Calculated properties

PBEsol predicts that vacancy-ordered double perovskite Cs2SnCl6 (space group No. 225) has a cell volume of 1108 Å³ and a number of formula units Z of 4. r2SCAN+rVV10 gives TiGeO4 (space group P-421m) a unit cell volume of 117.7 Å³ and a number of atoms in the cell of 12. r²SCAN predicts that SrSiF6 (space group No. 166) has a unit cell volume (hexagonal axes) of 279.4 Å³ and a number of formula units Z of 3. HSE12s gives Sc2ZrN3 (space group No. 71) a unit cell volume (12 atoms) of 136.8 Å³ and a volume per atom of 11.40 Å³. r²SCAN predicts that LiTbO2 (space group No. 62) has a volume of the unit cell (16 atoms) of 201.1 Å³. HSE06 gives β-BaHfP2O8 a unit cell volume of 182.3 Å³, a number of atoms in the cell of 12 and a volume per atom of 15.19 Å³. HSE06 predicts that Sr2Zn3O5 (space group No. 71) has a unit-cell volume (20 atoms) of 259.6 Å³ and a volume per atom of 12.98 Å³. r2SCAN+SOC gives TaWAl (space group No. 42) a unit cell volume (Z = 12) of 590.3 Å³ and a volume per atom of 16.40 Å³.